DFT results

We ran DFT (PBEsol) on NaI (Fm3̄m, #225) and found that its unit cell volume (Z = 4) is 263.2 Å³.
When Sc₃PdNa₃O₈ (R3̄m, #166) is calculated with r2SCAN meta-GGA, the unit cell volume (hexagonal axes, 45 atoms) is 548.5 Å³.
When BiBaLi (P6̄m2, #187) is calculated with PET-MAD-S 1.6 (machine-learned potential), the unit cell volume (3 atoms) is 101.5 Å³.
We ran SevenNet-0 (machine-learned potential) on Pd3Ni2AgIn2 (R3m) and found that its unit cell volume (hexagonal axes, 24 atoms) is 385.2 Å³ and its volume per atom is 16.05 Å³.
When Cs₃As₂Cl₉ (P3̄m1, #164) is calculated with r2SCAN+rVV10, the unit cell volume is 412.9 Å³ and the number of formula units Z is 1.
We ran r2SCAN meta-GGA on Li5Ti4F18 (R-3) and found that its unit cell volume (hexagonal axes, Z = 3) is 1194 Å³.
We ran r2SCAN meta-GGA on Cd₅Ti₃B₄ (P6̄m2, #187) and found that its unit cell volume (Z = 1) is 171.5 Å³.
When CdSnO2 (P4mm) is calculated with r2SCAN+D3(BJ), the unit cell volume is 66.24 Å³ and the number of formula units Z is 1.
When CdI2-type RhTe₂ is calculated with optB86b-vdW, the unit cell volume is 72.30 Å³ and the number of formula units Z is 1.
We ran DFT-LDA on Ca2SiSe2S2 (Cc) and found that its unit cell volume (Z = 4) is 641.2 Å³ and its volume per atom is 22.90 Å³.
When Cr₃Ta₅ (P4/mmm, #123) is calculated with PET-OMat-S (machine-learned potential), the unit cell volume is 125.8 Å³ and the number of atoms in the cell is 8.
When CsMgH3 (R-3m) is calculated with r2SCAN meta-GGA, the unit cell volume (hexagonal axes) is 748.3 Å³ and the number of atoms in the cell is 45.